DFT results

Ga₂Al₃P₃As₂ [#160], under biaxial strain of +0.5% in the (0001) plane by DFT-r2SCAN → strain energy per atom 0.631 meV atom⁻¹, average of the two in-plane principal stresses (tension taken as positive) 0.939 GPa
NiAgCu2 [P2/m], +1% biaxial strain in the (100) plane by SevenNet-0 (machine-learned potential) → strain energy per atom 1.646 meV atom⁻¹, average of the two in-plane principal stresses (tension taken as positive) 1.940 GPa